Simulation summary

Compound; Symmetry; System; Theory; Work of adhesion to the GaN(10−10) surface from r2SCAN with the rVV10 van der Waals correction [J/m²]; Wetting ratio with the (10−10) surface of GaN calculated using r2SCAN with rVV10 nonlocal correlation
orthorhombic AsCV3; Cmcm, #63; partner: GaN(10-10); r2SCAN+rVV10; 3.36; 0.76